Calculations on Li2PuN2 (space group P-3m1) with r²SCAN yield a calculated electronic band gap of 0.0 eV.

Calculations on TiZr₃P₂Se₄ (space group Pm) with r2SCAN+D3(BJ) yield a volumetric mass density of 5.413 g/cm³, an average nearest-neighbour interatomic distance of 2.597 Å, an a-axis length of 6.376 Å, a cell parameter along the b axis of 3.683 Å, a lattice parameter c of 9.382 Å and a lattice angle β of the conventional cell of 103.1 °.

With r²SCAN, we obtain for Zn₃PdHf₄ (space group P4/mmm) a formation energy of -0.3 eV per atom.

Calculations on Cu₂Mg₂Sr (space group Fmmm) with PBEsol yield a DOS within ~0.4 eV of EF of 0.533 states/eV per atom and a highest Γ-point phonon frequency of the simulation cell of 269.0 1/cm.

With r²SCAN, we obtain for RuAcLa₃ (space group C2/m) a formation energy of -0.2 eV per atom.

Calculations on Sc2MgGa (space group Fm-3m) with r²SCAN (remark: metallic, and in good metals electrons carry most of the heat) yield a Wiedemann–Franz electronic thermal conductivity at 300 K of 27 W/(m·K), a Pugh's ratio B/G of 1.65, a longitudinal acoustic velocity of 5.73 km s⁻¹, a speed of sound (transverse waves) of 3.32 km s⁻¹, an average sound speed v_avg of 3.68 km s⁻¹, a θ_Debye of 402 K and a κL,min of 0.93 W/(m·K).

Calculations on SnRhHo (space group P-62m) with r²SCAN yield a mean net atomic charge of Ho from Bader analysis of 1.57 e, a mean net atomic charge of Rh from Bader analysis of -1.36 e and a mean net atomic charge of Sn from Bader analysis of -0.20 e.

Calculations on Ti2Ni4InGa (space group P4/mmm) with MS1 yield a DOS within ~0.2 eV of EF of 0.952 states/eV per atom.

With r2SCAN+rVV10 with HSE06 band edges, we obtain for F-43m BP(110) on P63/mmc MoTe2(0001) a VBO (BP − MoTe₂) of -0.459 eV and a CBO (BP − MoTe₂) of 0.283 eV.

With r²SCAN, we obtain for GaInZnSe₂S₂ (space group C2) (at a temperature of 300 K) a lattice thermal conductivity κL of an individual 100 nm crystallite along the a axis of 3.1 W/(m·K), a b-axis κph within one 100 nm crystallite of 4.4 W/(m·K) and a phonon thermal conductivity in the c direction inside one 100 nm grain of 3.3 W/(m·K).

With r2SCAN+U, we obtain for UTl₂NaI₈ (space group P2/m) an E_above_hull of 88 meV atom⁻¹ and a volumetric mass density of 4.97 g/cm³.

With r2SCAN+rVV10, we obtain for BiIn₄Te₂ (space group C2/m) a K0 of 34 GPa.